DFT results

r²SCAN+rVV10 run on MgCl2·2H2O [C2/m] finished: Mg-projected mean phonon frequency = 270 cm-1, O-projected mean phonon frequency = 392 cm-1, H-projected mean phonon frequency = 1628 cm-1, Cl-projected mean phonon frequency = 164 cm-1
HSE run on SnZr4S8 [R-3m, no. 166] finished: calculated energy band gap = 0.00 eV
r²SCAN+rVV10 shifted to the HSE06 gap run on C14H15NO7 [P2_1, no. 4] finished: direct-transition absorption onset at α = 1 × 10⁴ cm⁻¹ = 3.67 eV, calculated excess of the optical onset over the energy gap = 0.00 eV, direct-transition absorption onset at α = 10 × 10⁴ cm⁻¹ = 3.67 eV, α_dir(589 nm) = 0.00 per μm, ideal solar cell efficiency for a 0.5 μm thick absorber with direct absorption only = 0.6 %
HSE run on Sr3Lu2O5Br2 [I4/mmm] finished: calculated energy band gap = 4.85 eV
r²SCAN+rVV10 run on MoZnTeO6 [P2_12_12, no. 18], (001)-oriented surface, 2 O termination above Mo, from the bulk band edges finished: surface ionization potential (IP) = 8.15 eV
r²SCAN run on Gd2YPt2CuIn3 [Amm2] finished: density of electronic states at εF = 0.56 per eV per atom
HSE run on CaGeN [P4/nmm, no. 129], under uniaxial strain of +3% in the [001] direction finished: calculated energy band gap = 0.00 eV
r²SCAN run on CuAg2 [P3m1, no. 156], silver-site cadmium (site 3 of 6), site fraction 1/24 finished: DOS near EF (about ±0.4 eV) = 0.262 states/eV per atom
HSE run on W7MoSe16 [P-6m2], Se on Mo's site finished: (+1/0) CTL above the VBM = 0.08 eV, donor ionization energy (+1/0) = 1.40 eV, acceptor ionization energy (0/-1) = 0.94 eV, (0/-1) CTL below the CBM = 0.54 eV
r²SCAN run on CuInZrTe2S [Cmcm] finished: stiffness matrix element C11 = 81.3 GPa, stiffness matrix element C12 = 20.5 GPa, stiffness matrix element C13 = 15.6 GPa, stiffness matrix element C22 = 51.6 GPa, stiffness matrix element C23 = 14.2 GPa, stiffness matrix element C33 = 113 GPa
r²SCAN+rVV10 run on TlK6Br8 [P-31m, no. 162] finished: nearest-neighbour bond length d(Tl–Br) = 3.01 Å, nearest-neighbour bond length d(K–Br) = 3.25 Å
r²SCAN+U run on FeSnP2O8 [P2_1/m, no. 11], temperature: 300 K finished: Λ_median of heat-carrying phonons = 52 nm, median velocity of the phonons responsible for heat conduction = 2.9 km/s, median lifetime of heat-carrying phonons = 17 ps
GGA-PBEsol run on PtRu3Zr4Ge4 [Pm, no. 6] finished: formation enthalpy = -0.85 eV/atom
r²SCAN run on CrMg2LaN4 [Pmn2_1, no. 31] finished: magnetic moment on the chromium atom = 0.82 μB
r²SCAN with HSE06 band edges run on ZrInCuSe3 [Cmcm, no. 63], zirconium vacancy, defect formation energy minimized over growth conditions finished: formation energy with the Fermi level at midgap = 1.08 eV
r²SCAN+U+rVV10 run on Mn2PdO6 [P-31m] finished: Mn-projected mean phonon frequency = 328 cm-1, Pd-projected mean phonon frequency = 267 cm-1, O-projected mean phonon frequency = 497 cm-1
r²SCAN run on Zr3Si [P42/n], (101) surface finished: E_vac − EF = 3.50 eV
r²SCAN run on AlTi3O [Cmcm, no. 63], (010)-oriented surface finished: E_vac − EF = 3.59 eV
HSE run on BiYO2F2 [P-4m2, no. 115] finished: calculated direct band gap = 4.40 eV, calculated Eg (with SOC) = 2.70 eV, calculated minimum direct band gap with spin-orbit coupling = 3.84 eV
r²SCAN+rVV10 run on YB6(111) (Pm-3m)/ZnGa2O4(111) (Fd-3m) interface (remark: this method failed a lab check: work of separation) finished: interfacial work of separation = 2.04 J m⁻²
GGA-PBEsol run on RuTiHf2 [P4/mmm, no. 123] finished: formation enthalpy = -0.33 eV/atom
r²SCAN run on AlNi5Si2 [Pbam, no. 55] finished: reflectance at 450 nm = 43 %, reflectance at 550 nm = 56 %, reflectance at 633 nm = 58 %, reflectance at 650 nm = 58 %
r²SCAN+rVV10 run on R-3m Sr3V2O8(01-12) on P-4m2 Si3Ge(112) [diamond structure (110)] finished: interfacial work of separation = 1.33 J m⁻², minimum distance across the interface d_min = 1.74 Å, potential step due to the interface dipole = -2.07 eV
r²SCAN+rVV10 run on GaAs(110) (F-43m)/Se(10-10) (P3_121) interface finished: interfacial work of separation = 0.381 J m⁻², minimum distance across the interface d_min = 2.42 Å, potential step due to the interface dipole = 0.0851 eV